DFT results

Task: estimate the r²SCAN result for the (301) surface of Sc12Co6Al (space group Im-3).
Answer: surface energy 1.6 J m-2

Task: estimate the r²SCAN result for Na3Sr2RuO6 (space group C2/m).
Answer: electron band mass 11.00 mₑ

Q: What does r²SCAN+rVV10 shifted to the HSE06 gap give for orthorhombic In4SeS5 (space group Pmmn)?
A: The calculated energy difference ΔE (absorption onset minus band gap) is 0.21 eV, the photon energy hν at the 10 per micron onset of direct absorption is 3.02 eV, the α_dir(589 nm) is 3.5 per μm and the theoretical maximum power conversion efficiency of a 0.5 μm thick solar cell from direct absorption is 26.6 %.

Q: What does r²SCAN give for YHf2Cu4Si4 (space group Immm)?
A: The Drude plasma energy ħΩ_p is 3.26 eV, the Fermi-surface rms average of vF is 4.02 ×10⁵ m/s, the product of resistivity and mean free path is 20.9 ×10⁻¹⁶ Ω m², the minimum plasma energy ħω_p is 2.64 eV, the maximum plasma frequency is 3.67 eV and the resistivity–mean free path product along the best axis is 15.8 ×10⁻¹⁶ Ω m².

Task: estimate the HLE17 result for rhombohedral Cu3NO3Se (space group R3c).
Answer: hole effective mass (harmonic mean over directions) 2.883 mₑ

Task: estimate the r²SCAN+rVV10 result for CsAgIn2I8 (space group P-3).
Answer: E_above_hull 1 meV/atom, cohesive energy of the solid 2.52 eV/atom, density ρ 4.92 g/cm3 and E_form (SOC) -0.766 eV/atom

Task: estimate the r²SCAN+U result for BaTbMn2O6 (space group Cmmm).
Answer: O 2p electron count per atom (filled states) 5.1 and EF-referenced center of mass of the occupied O 2p partial DOS -3.50 eV

Task: estimate the r²SCAN result for Ca2AgZn5 (space group Cmcm).
Answer: average QTAIM atomic volume of Ca 14.6 Å3, average QTAIM atomic volume of Ag 30.9 Å3 and average QTAIM atomic volume of Zn 19.8 Å3